Simulation summary

layered LiCoO2 in R-3m by LAK -> volume of the conventional unit cell (hexagonal axes, Z = 3) 98.64 Å³, volume per atom 8.220 Å³
SrMgV(PO4)2 in P-1 by r2SCAN+U -> volume of the unit cell 313.6 Å³, number of atoms in the cell 26
Sc2Ge5 in Cmcm by r2SCAN -> unit cell volume (56 atoms) 1123 Å³
B2Mo in P6_3/mmc by PET-OMAD-S (machine-learned potential) -> unit cell volume 108.1 Å³, number of atoms in the cell 12
C13H8CuN4O6 in P-1 by r2SCAN+rVV10 -> unit cell volume (Z = 2) 620.2 Å³
Cs2PuCl6 in P-3m1 by HISS -> unit cell volume 301.3 Å³, number of atoms in the cell 9
AlCuTi2 in Pmmm by PBE -> volume of the unit cell (4 atoms) 61.11 Å³
Ge2Sc in Cmcm by HSEsol -> unit cell volume 212.8 Å³, number of atoms in the cell 12, volume per atom 17.74 Å³
Cl3MoS2 in P2_1/c by r2SCAN+U+rVV10 -> unit-cell volume (Z = 4) 533.0 Å³
Hf3In2Pt4W in Cmmm by r2SCAN -> conventional cell volume (Z = 4) 738.4 Å³
TiGeSiO6 in P2 by r2SCAN -> cell volume 149.7 Å³, number of formula units Z 1
C2MgSnZr4 in P-6m2 by r2SCAN -> unit cell volume (8 atoms) 149.1 Å³, volume per atom 18.64 Å³
KAuC2 in P4/mmm by PET-OMat-S+D3(BJ) (machine-learned potential) -> conventional cell volume (4 atoms) 93.15 Å³, volume per atom 23.29 Å³
Pd6NiAl in P4/mmm by PET-OMat-S (machine-learned potential) -> unit cell volume (Z = 1) 116.5 Å³, volume per atom 14.56 Å³
rock-salt AgBr by r2SCAN+SOC -> volume of the conventional unit cell 193.3 Å³, number of formula units Z 4
GeSiSn2 in P3m1 by PET-OMAD-S (machine-learned potential) -> conventional cell volume (4 atoms) 110.2 Å³